Compound & Space group & Theory & Linear specific heat coefficient at the r2SCAN level [mJ/(mol K²)] \\
\hline
Sr$_2$CaSi$_2$N$_2$ & P2$_1$/m & r²SCAN with the coupling to phonons & 2.99 \\